Computed values

Crystal	Symmetry	System	Method	Remark	Formation energy with the Fermi level at midgap [eV]
ZnAg2SiS4	Pmn2_1, No. 31	Zn monovacancy (V(Zn)), in the growth limit that most favours this defect	r²SCAN with HSE06 band edges	-	0.21
LiAuF4 (lithium tetrafluoroaurate)	C2/c, No. 15	Li monovacancy (V(Li)), in the growth limit that most favours this defect	r²SCAN with HSE06 band edges	further charges may be stable	0.46
Lu2Ge2O7 (lutetium digermanate)	P-1, No. 2	O monovacancy (V(O)), most favourable growth environment for this defect, position 2i, (x, y, z) = (0.04, 0.9, 0.64)	r²SCAN with HSE06 band edges	further charges may be stable	0.62
2H-moly disulfide	-	Fe-for-Mo substitution (Fe(Mo)), in the growth limit that most favours this defect	r²SCAN+rVV10 with HSE06 band edges	-	2.29